| compound | symmetry | system | theory | remark | result |
|---|---|---|---|---|---|
| orthorhombic InGaNAs | Pmc2₁ | - | rMS-RPBEl | - | formation enthalpy -0.05 eV per atom |
| monoclinic Ni₅Te₂O₁₂ | C2 | - | r2SCAN+U | - | ⟨V_Bader⟩(Ni) 8.6 Å3; ⟨V_Bader⟩(Te) 8.6 Å3; ⟨V_Bader⟩(O) 12.9 Å3 |
| orthorhombic ZnBeTe₂ | Pna2₁ | - | r2SCAN and r2SCAN+rVV10 | - | εs 9.2 |
| monoclinic C₂₂H₃₄Cu₂I₂O₄S₄ | C2/m | - | r2SCAN+rVV10 | - | Cu-site Vzz -2.29 ×10²¹ V/m²; Cu-site field-gradient asymmetry parameter 0.89; magnitude of CQ(Cu) 12.2 MHz; maximum copper nuclear quadrupole resonance (NQR) frequency 6.85 MHz; O-site Vzz -19.0 ×10²¹ V/m²; O-site field-gradient asymmetry parameter 0.90 |
| MgMn5O7F | R3m | - | r2SCAN+U and HSE06 | - | electronic part of the relative permittivity (εel) 4.31; ionic permittivity 6.36; optical refractive index 2.08; birefringence 0.109; sub-gap reflectivity R 0.122; electronic polarizability 20.0 Å³ per formula unit |
| rhombohedral Cs₂PbV₂O₇ | R-3m | - | r²SCAN | - | electron effective mass m* 2.90 m_e |
| triclinic Na₆VF₁₂ | P-1 | - | r2SCAN shifted to the HSE06 gap | - | calculated absorption onset relative to the band gap 0.01 eV; direct absorption edge (α = 10 μm⁻¹) 2.63 eV; absorption coefficient at 589 nm from direct transitions 0.00 per μm; ideal solar cell efficiency η (thickness L = 0.5 μm, direct absorption) 11.1 % |
| monoclinic CuBeGaSe₃ | Cm | holes in the valence band | r2SCAN+SOC | The undoped crystal's own electrons and holes change the coefficient by 10 μV/K or more up to 10¹⁸ per cm³ at 900 K, and the second set's often at heavier doping and lower temperature too. Those values hang on the gap, and on giving electrons and holes the same relaxation time. r2SCAN usually makes a gap too narrow. HSE06 gives these bands a gap of 1.78 eV | thermoelectric power at 900 K and a carrier density of 1e+18 cm⁻³ 608 μV/K; thermoelectric power at 900 K and a carrier density of 1e+19 cm⁻³ 478 μV/K; thermoelectric power at 900 K and a carrier density of 1e+20 cm⁻³ 281 μV/K; thermoelectric power at 900 K and a carrier density of 1e+21 cm⁻³ 96 μV/K |
| monoclinic MnZn₆Ga₂ | C2/m | - | r²SCAN | - | mean Bader charge on manganese atoms 0.46 e; mean Bader charge on zinc atoms -0.01 e; mean Bader charge on gallium atoms -0.18 e |
| triclinic Fe₂V₃P₆O₂₄Te | P1 | - | HSE06 | - | max abs(m) in Fe atomic spheres 3.54 Bohr magnetons; max abs(m) in V atomic spheres 1.54 Bohr magnetons |
| Si₃Ge/a-Ti₀.₇Ca₀.₃O₁.₇ interface | - | - | dielectric-dependent PBE0 | a learned potential made the glass; this method failed its lab check | calculated band-gap energy of the gate insulator 5.105 eV |
| MnCoRh2 | P4/mmm | - | r²SCAN | - | fractional change in magnetic moment per fractional change in volume 0.37; bulk modulus (K) 192 GPa |
| tetragonal La₂MgPd₄Zn₃ | P-4m2 | - | r²SCAN | - | formation enthalpy -0.67 eV per atom |
| monoclinic Rh₄Ir₂Pt₃ | C2/m | - | r²SCAN | - | elastic stiffness constant C46 0.6 GPa |
| C6H12K2MnN8O16 | P-1 | - | r2SCAN+U+rVV10 | - | magnetisation μ0M 0.13 T |
| monoclinic C₁₅H₁₃FN₂O | C2 | - | r2SCAN+rVV10 | - | O-site Vzz -13.5 ×10²¹ V/m²; O-site field-gradient asymmetry parameter 0.48; magnitude of CQ(O) 8.36 MHz; maximum oxygen nuclear quadrupole resonance (NQR) frequency 2.41 MHz; F-site Vzz 27.2 ×10²¹ V/m²; F-site field-gradient asymmetry parameter 0.17 |
| orthorhombic CaLaPd₂In₄ | Amm2 | - | r²SCAN | - | real permittivity ε′ at 633 nm -0.14; ε2 at 633 nm 19 |
| orthorhombic ZnGeO₂ | Pna2₁ | - | r²SCAN | - | volumetric mass density 4.59 g/cc; decomposition energy ΔEd (compound minus competing phases) 57 meV per atom; cohesive energy (E_coh) 4.24 eV per atom |
| tetragonal Tl₂TcClF₅ | I4mm | - | r²SCAN | - | Néel temperature TN 4.2 K; T_MFA 5.7 K; Weiss temperature -7.8 K; total magnon bandwidth W_mag 1.2 meV; speed of the fastest magnons 0.73 km/s; lowest spin-wave speed c_min 0.48 km/s |
| tetragonal Tl₄PbSe₃ | P4/ncc | - | r2SCAN+rVV10 | - | Tl-site Vzz -11.7 ×10²¹ V/m²; Tl-site field-gradient asymmetry parameter 0.33; Pb-site Vzz -20.3 ×10²¹ V/m²; Pb-site field-gradient asymmetry parameter 0.00 |
| orthorhombic Sc₂Ga₂Al | Fdd2 | - | r²SCAN | - | real permittivity ε′ at 633 nm -4.8; ε2 at 633 nm 17 |
| tetragonal InPaV₂O₈ | I-4 | - | r²SCAN | - | cell volume per atom 11.5 Å³ per atom |
| Ag3Zn7 | C2/m | - | r²SCAN | - | free-carrier plasma frequency 8.69 eV; rms electron group velocity at EF 13.9 ×10⁵ m/s; bulk resistivity × electron mean free path 9.44 ×10⁻¹⁶ Ω m²; minimum plasma frequency 8.31 eV; largest principal value of ωp 8.91 eV; best-axis ρλ 9.11 ×10⁻¹⁶ Ω m² |
| monoclinic K₂MnCr₂S₆ | C2/m | - | r²SCAN | - | number of electrons in occupied 3p states per S atom 4.8; occupied S 3p band centre relative to the VBM -2.64 eV |